Task: estimate the r2SCAN result for cobalt nickel silicide (Co₃NiSi₄) in P1.
Answer: cell volume (Z = 1) 85.52 Å³ and volume per atom 10.69 Å³

Task: estimate the r²SCAN+U result for cesium cobalt palladium fluoride (Cs₂CoPdF₆) in P4/mmm.
Answer: unit cell volume (10 atoms) 159.4 Å³

Task: estimate the r2SCAN result for Ru4RhPt in P-6m2.
Answer: unit cell volume 83.14 Å³, number of formula units Z 1 and volume per atom 13.86 Å³

Q: What does MACE-MPA-0 (machine-learned potential) give for cubic CaSiO3 perovskite in Pm-3m?
A: The cell volume V (Z = 1) is 46.76 Å³.

Task: estimate the WC result for lanthanum yttrium nitride (LaYN₂) in C2/m.
Answer: volume of the unit cell 262.2 Å³ and number of atoms in the cell 16

Task: estimate the r2SCAN result for CsRb2BiF6 in R3.
Answer: unit cell volume (hexagonal axes, 30 atoms) 700.0 Å³ and volume per atom 23.33 Å³

Task: estimate the PBE result for Cd6S3Se2Te in P4/mmm.
Answer: volume of the unit cell 279.0 Å³ and number of formula units Z 1

Q: What does PBEsol give for La3MnFeSb3O14 in R-3m?
A: The cell volume (hexagonal axes, Z = 3) is 870.2 Å³.

Q: What does PBEsol give for NbCo in P21/m?
A: The conventional cell volume (4 atoms) is 55.72 Å³.

Task: estimate the HSE06 result for lithium zinc aluminum telluride (LiZn₆Al₁₇Te₃₂) in P2.
Answer: volume of the conventional unit cell 1744 Å³ and number of atoms in the cell 56

Q: What does MACE-MPA-0 (machine-learned potential) give for hafnium niobium nickel silicide (HfNbNiSi₂) in C2/m?
A: The volume of the conventional unit cell (20 atoms) is 299.4 Å³.

Q: What does optB88-vdW give for CaC2-type LuC2 in I4/mmm?
A: The unit cell volume (Z = 2) is 76.28 Å³.